DFT results

With r2SCAN, we obtain for CoCrErSi2 in Cmme, #67 a ΔE_f of -0.61 eV atom⁻¹.
Calculations on Al2Au2MgNiZr3 in Amm2, #38 with PBEsol yield a near-Fermi-level density of states (DOS, window half-width ≈ 0.2 eV) of 0.654 states/eV per atom, a G_VRH of 56.08 GPa, an isotropic Young's modulus in the Voigt–Reuss–Hill (VRH) scheme of 147.5 GPa, a Poisson's ratio (Hill) of 0.315, a longitudinal acoustic velocity (polycrystalline average) of 4.983 km/s and a v_t (polycrystal) of 2.591 km/s.
Calculations on beta-chromium(III) oxyhydroxide in Pmn21, #31 with HSE06 yield a calculated smallest direct gap of 4.58 eV.
Calculations on AuCaSbSr in F-43m, #216 with PBEsol yield a ΔE_f of -0.89 eV atom⁻¹.